First-principles data

Compound, Symmetry, System, Method, Sommerfeld coefficient [mJ/(mol K²)], experiment
MgCoSn, "P4/nmm, no. 129", -, PBEsol+DMFT, 8.109, -
Co2NiPtCu6, "Pm, no. 6", -, PBEsol+DMFT, 85.71, -
ε-tricobalt nitride (Co3N), -, under uniaxial strain of +1.5% in the [0001] direction, PBEsol+DMFT, 46.00, -
MgTi2Pt3, "P4/mmm, no. 123", -, PBEsol+DMFT, 16.644, -
Ba2CaTcO6, "I4/m, no. 87", -, PBEsol+DMFT, 26.30, -
Mn2Fe5Co, "P3m1, no. 156", -, PBEsol+DMFT, 37.568, -
Nb3In, Cmmm, -, PBEsol+DMFT, 10.160, -
Zr2MoSi6, "C222, no. 21", "(001) slab, 6.7 Å thick layer", PBEsol+DMFT, 12.204, -
epsilon-iron (Fe), -, -, PBEsol+DMFT, 4.277, "Fe (α, Im-3m): Sommerfeld coefficient 5.02 mJ/(mol K²) (low-temperature heat capacity)"
AgNi2InSb, "P3m1, no. 156", -, PBEsol+DMFT, 5.195, -
FeRhS4, "P21/c, no. 14", "(010) slab, 8.2 Å thick layer", PBEsol+DMFT, 10.890, -
Mn6Ga2SnSi3, Cmmm, -, PBEsol+DMFT, 190.4, -
Pd2In2Sn, "P-3m1, no. 164", -, PBEsol+DMFT, 3.005, -
WNi2, "Cmcm, no. 63", -, PBEsol+DMFT, 3.231, -
HfNbMn2, Fm-3m, "(110) surface, 8.7 Å film", PBEsol+DMFT, 25.204, -
Ti3W2Zn, -, "(110)-cut slab, ~9 Å thick, outermost Ti replaced by Zr", PBEsol+DMFT, 14.712, -